First-principles data

r2SCAN with HSE06 band edges gives Mg_Na in monoclinic NaSbS2 (Δμ at the growth limit of lowest defect ΔH_f) (remark: further charges may be stable) a formation energy with the Fermi level at midgap of 0.54 eV. r2SCAN+rVV10 gives C19H11NO3 (space group P-1) an average QTAIM charge of C of 0.18 e, an average QTAIM charge of H of 0.13 e, an average QTAIM charge of O of -1.19 e and an average QTAIM charge of N of -1.23 e.